According to r2SCAN meta-GGA, Sr2Pt2H in Pmmn has a unit cell volume (Z = 2) of 234.0 Å³.